First-principles data

Calculations on a (10-1)-oriented SrMgB2O5 surface in P2_1/c, no. 14 (O-terminated, with half a layer of B4O4, O, O and Mg beneath, from the bulk band edges) with HSE06 yield a surface ionization energy of 7.95 eV.
With HSE06, we obtain for Ti2GeO6 in P4_2/mnm, no. 136 a theoretical least direct gap of 3.02 eV, a density of 4.89 g/cm³ and an energy above competing phases of 45 meV/atom.
With r2SCAN, we obtain for Sc3Ag2Au in P4/mmm, no. 123 a colour CIELAB (L*) of 64, a colour CIELAB (a*) of 15, a colour CIELAB (b*) of -3 and a colour CIELAB (C*) of 15.
Calculations on MgSc2S4 in Fd-3m, no. 227 with r²SCAN+rVV10 yield a density of 2.68 g/cm³, an energy above competing phases of -6 meV/atom and a cohesive energy of 5.29 eV/atom.